When MgAlBO4 (Pnma) is measured, the density is 3.465 g/cm³ (sinhalite, single crystal, golden-brown natural gem, lowest values found). Calculations on MgAlBO4 in Pnma with r²SCAN yield a crystallographic density D$_x$ of 3.46 g cm⁻³, a formation energy with respect to competing phases of -12 meV per atom and an atomization energy per atom of 6.29 eV atom⁻¹.
Calculations on tetragonal Zr$_6$Pd$_2$Au in No. 139 with r²SCAN yield a crystallographic density D$_x$ of 8.66 g cm⁻³, a formation energy with respect to competing phases of 2 meV per atom, an atomization energy per atom of 5.56 eV atom⁻¹ and a density of states at the Fermi energy of 0.56 per eV per atom.